DFT results

With r2SCAN, we obtain for orthorhombic IrFe₂ (space group Cmcm, #63) a magnetic moment of 2.34 μB/atom.
With r2SCAN, we obtain for orthorhombic PuNiCaS₃ (space group Cmcm, #63) a μ0M of 0.38 T and a spin polarization at EF of 100 %.
With r2SCAN, we obtain for cubic tantalum monoxide (space group Pm3̄m, #221) (remark: metallic, and in good metals electrons carry most of the heat) an electronic thermal conductivity from the Wiedemann–Franz law at 300 K of 36 W/m-K, a Pugh ratio (K/G) of 1.58, a P-wave velocity VP of 6.30 km s⁻¹, a transverse speed of sound of 3.69 km s⁻¹, a mean sound speed of 4.10 km s⁻¹, a Debye temperature θD of 526 K and a minimum lattice thermal conductivity of 1.4 W/m-K.
Calculations on calcium-ferrite-type CaGa2O4 (space group Pnma) with r2SCAN yield a wavenumber ν̃ of the most intense IR line of 344 1/cm, a maximum IR mode intensity of 1325 km/mol, a total infrared absorption intensity of 4984 km/mol and a highest polar LO phonon frequency of 679 1/cm.
With r2SCAN+rVV10, we obtain for MgSiN₂(010) (Pna2₁) covered by Gd₃GaO₆(110) (Cmc2₁) a work of separation of 1.90 J/m^2, a shortest film–substrate distance of 1.67 Å and an interface dipole (ID) of -1.22 eV.
With r2SCAN, we obtain for orthorhombic Zn₅PdCa₂ (space group Cmcm, #63) an interband ε2 at 0.5 eV of 102, an interband ε2 at 0.75 eV of 66, an interband ε2 at 1 eV of 55, an interband ε2 at 1.25 eV of 37, an interband ε2 at 1.5 eV of 26 and an interband ε2 at 2 eV of 15.
Calculations on tetragonal Pt₅Y₂P₂ (space group P4/mmm, #123) with r2SCAN yield a ρ_calc of 13.23 g/cm³, an average nearest-neighbor distance ⟨dNN⟩ of 2.558 Å, an a-axis length of 4.161 Å, a cell parameter along the c axis of 8.809 Å and an avg. 1NN shell distance (Pt site) of 2.779 Å.
With r2SCAN, we obtain for LaGaSi (space group P3m1) an absolute value of the nuclear quadrupole coupling constant of gallium of 8.30 MHz, a max. NQR freq. (Ga) of 4.15 MHz, an electric field gradient (EFG) Vzz at silicon nuclei of -1.98 ×10²¹ V/m² and a silicon electric field gradient (EFG) asymmetry parameter of 0.00.